Compound & Symmetry & Method & Result \\
\hline
GdBiOSe2 & P4/nmm, #129 & r2SCAN+rVV10 shifted to the HSE06 gap & calculated energy difference ΔE (absorption onset minus band gap) 0.02 eV; direct absorption onset at α = 10 μm⁻¹ 1.39 eV; photovoltaic efficiency limit of a 0.5 μm film from direct optical transitions 30.7 % \\
Sr3Ga2P4 & C2/c, #15 & r2SCAN shifted to the HSE06 gap & calculated energy difference ΔE (absorption onset minus band gap) 0.53 eV; direct absorption onset at α = 10 μm⁻¹ 2.64 eV; absorption coefficient at 589 nm from direct transitions 0.44 per μm; photovoltaic efficiency limit of a 0.5 μm film from direct optical transitions 15.3 % \\
Ra2CuAmO6 & I4/mmm, #139 & r2SCAN shifted to the HSE06 gap & calculated energy difference ΔE (absorption onset minus band gap) 0.03 eV; direct absorption onset at α = 10 μm⁻¹ 1.85 eV; absorption coefficient at 589 nm from direct transitions 1.8 per μm; photovoltaic efficiency limit of a 0.5 μm film from direct optical transitions 25.7 % \\
Cs4TlPu3O12 & C2/m, #12 & r2SCAN shifted to the HSE06 gap & calculated energy difference ΔE (absorption onset minus band gap) 0.43 eV; direct absorption onset at α = 10 μm⁻¹ 2.71 eV; absorption coefficient at 589 nm from direct transitions 0.00 per μm; photovoltaic efficiency limit of a 0.5 μm film from direct optical transitions 10.6 % \\